compound  space group  system  method  remark  result
orthorhombic Pt3 Rb2 S4  Fmmm  missing Rb atom (VRb), in the growth that favours it most  r²SCAN+rVV10 with HSE06 band edges  further charges may be stable  defect formation energy at mid-gap 0.57 eV
orthorhombic Hf2 Ir1 O8 W1  Cmm2  -  MACE-MPA-0 (machine-learned potential)  -  incompressibility 215 GPa
trigonal Al1 In2 N3  P-3m1  at 3 GPa  HSE06  -  calculated energy gap 2.36 eV
monoclinic Ag2 F5  C2/c  -  r2SCAN  -  calculated energy gap 0.00 eV
monoclinic As1 Nb1 O10 Ta2  Cm  -  PET-OMat-S (machine-learned potential)  -  lowest zone-centre optic mode frequency (negative when imaginary) 24.85 cm^-1
tetragonal As1 Mg1 Pt5  P4/mmm  -  r2SCAN  -  real dielectric function ε1(633 nm) -3.0; Im(ε) at 633 nm 43
amorphous SiBC:H (55 at.% Si, 29 at.% B, 5 at.% C and 11 at.% H, ρ = 2.268 g/cm³)  -  -  r²SCAN+rVV10  a learned potential made the glass  300 K min. thermal conductivity (Cahill-Pohl) 1.3 W/mK; Cahill–Pohl κ_min in the high-temperature limit 1.7 W/mK; speed of sound (longitudinal) 8.21 km/s; vT 4.82 km/s
monoclinic F3 H1 Na2 O5 S1 Te1  P2_1/c  -  r2SCAN  -  conduction-band effective mass 2.20 mₑ
orthorhombic Cu2 Fe2 La3 Si4  Immm  -  r2SCAN  -  maximum spin moment within an atomic sphere 2.55 μB
Y8SnAs3Te4  R-3m  -  r²SCAN+rVV10  -  resistivity–mean free path product along the worst axis 31.7 ×10⁻¹⁶ Ω m²
monoclinic As1 P2 Se6 Tl1  P2_1  -  r²SCAN+rVV10  -  distance to the convex hull 0.0 meV atom⁻¹; cohesive energy per atom 3.07 eV/atom; density 5.07 g/cm^3; formation enthalpy with spin-orbit coupling -0.183 eV/atom
cubic C3 Cl1 O3 Tc1  I-43m  -  r²SCAN+rVV10  -  volume per atom 16.2 Å^3/atom